First-principles data

[r2SCAN+rVV10] monoclinic Sn2Ba3Sb4 (C2/m, monoclinic): E_hull = 41 meV per atom, cohesion energy = 3.58 eV/atom, density of states at the Fermi level = 0.21 per eV per atom, unrenormalized Sommerfeld coefficient γ_0 = 4.50 mJ/(mol K²), density = 5.72 g/cm3, DFT+SOC formation energy = -0.828 eV/atom
[r2SCAN meta-GGA] monoclinic Au3RuLa4 (Pm, monoclinic): E_hull = 0.0 meV per atom, cohesion energy = 4.78 eV/atom, density of states at the Fermi level = 0.76 per eV per atom, unrenormalized Sommerfeld coefficient γ_0 = 14.32 mJ/(mol K²), density = 9.66 g/cm3, DFT+SOC formation energy = -0.762 eV/atom